DFT results

With r2SCAN, we obtain for monoclinic Sc3TeSe [P2_1/m, #11] a (ρλ)_max (worst transport axis) of 72.2 ×10⁻¹⁶ Ω m².

With r2SCAN, we obtain for orthorhombic La3Ni2Sn3 intermetallic [Cmcm, #63] an unscreened plasma energy of the conduction electrons of 2.28 eV, a minimum principal-axis bare plasma energy ħω_p,min of 1.91 eV, an energy of the lowest plasmon mode of 12.83 eV, a solar absorptance at zero transmittance of 50 %, a luminous transmittance T_lum for a 10 nm thin film of 26 % and a width of the hyperbolic region of 0.00 eV.